First-principles data

Task: estimate the DFT-PBE result for BaPbF<sub>2</sub>Cl<sub>2</sub> (R-3m, no. 166).
Answer: unit-cell volume (hexagonal axes, 18 atoms) 484.2 Å³

Q: What does r2SCAN+rVV10 give for TaMoTe4 (P-62m)?
A: The volume of the conventional unit cell (18 atoms) is 472.3 Å³.

Task: estimate the DFT (r2SCAN) result for HfTa<sub>2</sub>Zn<sub>3</sub> (P4/mmm, no. 123).
Answer: cell volume (Z = 1) 98.16 Å³

Q: What does PET-MAD-S 1.6 (machine-learned potential) give for GeSc<sub>2</sub>Te<sub>4</sub> (I-4m2, no. 119)?
A: The cell volume V is 413.4 Å³, the number of formula units Z is 2 and the volume per atom is 29.53 Å³.